DFT results

- rhombohedral KNaLiCu3P2 (space group R3m): DFT (PBEsol) cell volume V (hexagonal axes, Z = 3) 436.6 Å³, volume per atom 18.19 Å³